DFT results

| Compound | Space group | Functional | States at the Fermi level per eV per atom of its element (La 5d) | States at the Fermi level per eV per atom of its element (La 4f) | States at the Fermi level per eV per atom of its element (Rh 4d) | States at the Fermi level per eV per atom of its element (Ir 5d) | States at the Fermi level per eV per atom of its element (Pt 5d) |
|---|---|---|---|---|---|---|---|
| La8RhIrPt2 | P2/m, #10 | r²SCAN | 0.83 | 0.082 | 0.11 | 0.096 | 0.081 |